DFT results

Cr2P5O15 in P2/c was studied in HSE06, where its theoretical minimum direct band gap equals 0.66 eV.
Within r2SCAN + spin-orbit coupling, holes in orthorhombic Bi2O5Te in Aem2, no. 39 is found to have a Seebeck coefficient α for a doping density of 1e+18/cm³ at 300 K of 569 μV/K, a Seebeck coefficient α for a doping density of 1e+19/cm³ at 300 K of 372 μV/K, a Seebeck coefficient α for a doping density of 1e+20/cm³ at 300 K of 185 μV/K and a Seebeck coefficient α for a doping density of 1e+21/cm³ at 300 K of 34 μV/K.
Within r2SCAN+rVV10, rhombohedral SmRbS2 in R-3m, no. 166 (at 300 kelvin) is found to have an ω at 50% κ_ph accumulation of 54 1/cm and an ω at 90% κ_ph accumulation of 107 1/cm.
graphite-type C(0001) covered by CuZn(110) was studied in r2SCAN+rVV10, where its film–substrate separation equals 3.56 angstrom.
triclinic InCuRbBr6 in P1, no. 1 was studied in r2SCAN+U+rVV10, where its hull distance equals 49 meV per atom and its density equals 4.26 g/cm³.
orthorhombic PdCa2O4 in Cmmm, no. 65 was studied in SevenNet-l3i5 (machine-learned potential) (remark: without LO-TO splitting), where its top zone-centre optical mode equals 496 1/cm.
Within r2SCAN+U, monoclinic TiCrO4 in Cc, no. 9 is found to have a heat of formation of -2.63 eV per atom.
Within r2SCAN+rVV10 with HSE06 band edges, the point defect Se_Sn in rhombohedral Sn3TeSe8 in R-3m, no. 166 (in the growth limit that most favours this defect) (remark: further charges may be stable) is found to have an E_form (E_F at midgap) of 0.53 eV.
In4NAs3 in R3m was studied in r2SCAN, where its wavenumber of the lowest-lying optical phonon at the Brillouin zone centre (negative if imaginary) equals 34.51 1/cm.
Within r2SCAN, orthorhombic MgSiAsP in I212121, no. 24 is found to have a volume per atom of 22.1 A^3/atom.
Within r2SCAN with HSE06 band edges, the point defect V_Ca in monoclinic Zn3CaO4 in Cm, no. 8 (in the growth limit that most favours this defect) is found to have an E_form (E_F at midgap) of 3.00 eV.
Within MACE-MPA-0+D3(BJ) (machine-learned potential), monoclinic GaAlCa2As2O2 in Cm, no. 8 is found to have an isotropic aggregate V_S of 3.061 km s⁻¹ and a Debye temperature Θ_D from the average sound velocity of 384.5 K.